Simulation summary

formula & symmetry & method & result \\
\hline
Y2Sc3Ga4 & P21/c & r²SCAN & unit-cell volume 394.4 Å³; number of atoms in the cell 18; volume per atom 21.91 Å³ \\
Rb2P2S6 & Immm & HSEsol & unit-cell volume (Z = 2) 549.6 Å³ \\